Simulation summary

Li4NCl (space group R-3m), -1% biaxial strain in the (0001) plane; DFT-PBEsol; lattice strain perpendicular to the (0001) planes 0.421 %
Mg$_3$Mn$_3$Se$_4$Te$_2$ (space group P3m1), +3% (0001) biaxial strain; hybrid DFT (HSE06) (remark: not the ground state); lattice strain perpendicular to the (0001) planes -2.459 %
FeGa$_2$Si (space group P6$_3$/mmc), -1.2% (0001) biaxial strain; DFT (r2SCAN); lattice strain perpendicular to the (0001) planes 0.664 %
Ta$_3$CrAl$_2$C$_2$ (space group P3m1), +3% (0001) biaxial strain; DFT (r2SCAN); lattice strain perpendicular to the (0001) planes -2.442 %
Ga$_2$BP$_3$ (space group P3m1), -0.75% (0001) biaxial strain; DFT (r2SCAN); lattice strain perpendicular to the (0001) planes 0.271 %
InAl$_3$N$_3$As (space group R3m), +1.5% (0001) biaxial strain; DFT (r2SCAN); lattice strain perpendicular to the (0001) planes -0.895 %
MgTe (space group R$\bar{3}$m), +1% (0001) biaxial strain; r²SCAN+D3(BJ); lattice strain perpendicular to the (0001) planes -0.526 %
MgLa$_2$CrO$_6$ (space group R$\bar{3}$), +0.8% (0001) biaxial strain; DFT (r2SCAN); lattice strain perpendicular to the (0001) planes -0.537 %
CsLiZrF$_6$ (space group P312), -1.5% (0001) biaxial strain; hybrid DFT (HSE06); lattice strain perpendicular to the (0001) planes 1.163 %
Mg$_3$N$_2$ (space group P6$_3$/mmc), -0.75% (0001) biaxial strain; hybrid DFT (HSE06); lattice strain perpendicular to the (0001) planes 0.344 %